We ran r²SCAN+rVV10 on MgP4 [No. 14] and found that its volume of the unit cell (10 atoms) is 195.3 Å³. We ran vdW-DF3-opt2 on I2La [No. 139] and found that its volume of the unit cell (Z = 2) is 211.2 Å³. We ran PBE on AuGaSc [No. 186] and found that its volume of the unit cell is 112.2 Å³, its number of formula units Z is 2 and its volume per atom is 18.70 Å³. We ran HSE12s on NbVSe5 [C2] and found that its volume of the unit cell is 628.0 Å³ and its number of formula units Z is 4. When F6MnZr [No. 74] is calculated with r²SCAN+U, the volume of the unit cell is 702.7 Å³, the number of atoms in the cell is 32 and the volume per atom is 21.96 Å³. We ran LDA+U on Cd3Ge2MgO6 [No. 99] and found that its volume of the unit cell (12 atoms) is 161.9 Å³. When Rh2AlIn [P-3m1] is calculated with PBEsol, the volume of the unit cell is 177.1 Å³ and the number of atoms in the cell is 12. We ran PBEsol on HfZrIr2W2 [Imm2] and found that its volume of the unit cell is 205.8 Å³ and its number of formula units Z is 2. When C2GeTi3 [No. 194] is calculated with r2SCAN, the volume of the unit cell is 147.2 Å³, the number of atoms in the cell is 12 and the volume per atom is 12.27 Å³. When CrMoNi2P4 [No. 187] is calculated with r2SCAN, the volume of the unit cell is 103.8 Å³ and the number of formula units Z is 1. When 2H-S2W is calculated with rev-vdW-DF2, the volume of the unit cell is 107.9 Å³ and the number of atoms in the cell is 6. When Co2Zr [No. 166] is calculated with r2SCAN, the volume of the unit cell (hexagonal axes) is 755.5 Å³ and the number of formula units Z is 18.